First-principles data

formula & space group & functional & computed band gap [eV] \\
\hline
Mn₂RuPt & P4/mmm, tetragonal & DFT-PBE & 0.0 \\